Q: What does hybrid DFT (HSE06) give for NH₄(H₃PO₄)(H₂PO₄) (P2₁/c, no. 14)?
A: The calculated min. direct gap is 7.60 eV and the calculated band-gap energy (incl. SOC) is 7.60 eV.

Task: estimate the hybrid DFT (HSE06) result for copper metavanadate (CuV₂O₆) (P1̄, no. 2).
Answer: calculated min. direct gap 3.79 eV, D_calc 3.67 g/cc and energy above the lowest-energy combination of other phases 2 meV atom⁻¹

Q: What does hybrid DFT (HSE06) give for Pb₂SiSe₄ (P2₁/c, no. 14)?
A: The calculated min. direct gap is 2.21 eV, the calculated band-gap energy (incl. SOC) is 1.94 eV and the calculated direct gap E_g,dir with spin-orbit coupling included is 1.94 eV.

Task: estimate the hybrid DFT (HSE06) result for Li₄(OH)₃Br (P2₁/m, no. 11).
Answer: calculated min. direct gap 6.19 eV and calculated band-gap energy (incl. SOC) 6.15 eV

Q: What does DFT (r2SCAN) give for Cs₃PO₃F₂ (Fmm2, no. 42)?
A: The calculated min. direct gap is 5.32 eV.

Q: What does hybrid DFT (HSE06) give for CsKPb2As2 (P3m1)?
A: The calculated min. direct gap is 0.88 eV, the calculated band-gap energy (incl. SOC) is 0.44 eV and the calculated direct gap E_g,dir with spin-orbit coupling included is 0.50 eV.

Task: estimate the hybrid DFT (HSE06) result for cesium rubidium potassium fluoride (Cs₂RbKF₄) (P2/m, no. 10).
Answer: calculated min. direct gap 7.53 eV and calculated band-gap energy (incl. SOC) 7.45 eV

Q: What does DFT (r2SCAN) give for barium silver sulfide (BaAg₂S₂) (P3̄m1, no. 164)?
A: The calculated min. direct gap is 1.38 eV.